Br6LaRbSn in P312, trigonal, -1% isotropic strain within the (11-20) plane | r2SCAN meta-GGA | out-of-plane strain ε_⊥ for the (11-20) orientation: 1.143 %